First-principles data

Cu₂InAlSe₄ (copper indium aluminum selenide) (space group I4̄) by M06-2X => theoretical electronic band gap 4.28 eV
LiSrGaN₂ (lithium strontium gallium nitride) (space group C2/m) by HSE06 => theoretical electronic band gap 3.17 eV